Calculated properties

r2SCAN predicts that NiCr3S6 (R-3) has an energy of formation of -0.85 eV per atom.
r²SCAN+rVV10 predicts that ordered Mg0.5Cd0.5In (F-43m) has an energy of formation of 0.04 eV per atom.
MACE-MPA-0 (machine-learned potential) predicts that Fe2Ni9Ge (P4/mmm) has an energy of formation of -0.15 eV per atom.
r2SCAN predicts that AgAlSnS4 (Imma) has an energy of formation of -0.71 eV per atom.